Bi14O20(SeO4) (space group P1) by DFT-r2SCAN → hole mass (at 10° from b) 4.9 m_e, hole mass (at 19° from the normal to the ab plane) 6.2 m_e, hole mass (at 16° from a) 7.7 m_e
BaSnV2O8 (barium tin vanadium oxide) (space group P-3), at 300 K by DFT-r2SCAN → cubic forces at classical thermal displacements percent of harmonic 15, tunnelling percent of conductivity 33
Cs2LiFe3F12 (space group R-3m) by r2SCAN+U shifted to the HSE06 gap → refractive index at long wavelengths 1.53, electronic permittivity 2.33, refractive index at 589 nm 1.54, birefringence at long wavelengths 0.059, birefringence at 589 nm 0.066, Abbe number 43
hexagonal antiperovskite Ba3SbN, (10-10) surface plane, Sb termination above Ba, from the bulk band edges by r2SCAN+rVV10 → surface electron affinity 2.2 eV
Ca5Zn2Sn (space group I4/mcm) by DFT-r2SCAN → resistivity times mean free path along worst axis 38.7 ×10⁻¹⁶ Ω m², spin polarisation of current 10 %
LaPd2GeP (space group I4mm) by DFT-r2SCAN → elastic constant (C11) 191 GPa, elastic constant (C12) 71.2 GPa, elastic constant (C13) 97.8 GPa, elastic constant (C33) 187 GPa, elastic constant (C44) 65.8 GPa, elastic constant (C66) 43.2 GPa
Ag(111) on a Sn-terminated Ti2SnC(0001) substrate by r2SCAN+rVV10 → work of separation 1.87 J/m², work of adhesion (at most twice the metal's surface energy) 1.87 J/m², contact angle 60 degrees, spacing 2.60 Å
C29H20CoN2O3P (space group C2) by r2SCAN+rVV10 → electron mass (along b) 6.0 m_e
Mg2Cd3Se2Te3 (space group I-4m2) by DFT-PBEsol → hole mass (harmonic mean over directions) 0.271 m_e, shear modulus (Hill average) 13.25 GPa, Young's modulus (Hill average) 36.04 GPa, elastic constant C11 65.77 GPa, elastic constant C12 25.98 GPa
ordered ZrSe0.5S0.5 (space group Imma) by DFT-PBEsol → volume 18 Å³/atom
Zr2MoIn intermetallic (space group P4/mmm) by DFT-r2SCAN → formation energy -0.3 eV/atom
low-pressure magnesium boronitride, -0.5% biaxial strain in the (11-20) plane by RS-DDH → calculated band gap 3.2 eV
hexagonal Ti(10-11) on a tetragonal MgGeAs2(110) substrate by r2SCAN+rVV10 → shortest distance across 2.45 Å, interface dipole 0.103 eV
La2Pt4Al3Si (lanthanum platinum aluminum silicide) (space group P-4m2), Ni_Pt center (site 1 of 3), 1 in 16 by r2SCAN+rVV10 → substitution energy 1.5 eV
mercury(II) metavanadate (HgV2O6) (space group Pbca) by DFT-r2SCAN → shear modulus 47.0 GPa, Young's modulus 122 GPa, Poisson ratio 0.30, density 6.26 g/cm³, hydrostatic bulk modulus 96.3 GPa, universal anisotropy index 0.64
Ti2Ta2N3 (titanium tantalum nitride) (space group I4/mmm) by AM05 → density of states within about 0.2 eV of the Fermi level 0.504 states/eV per atom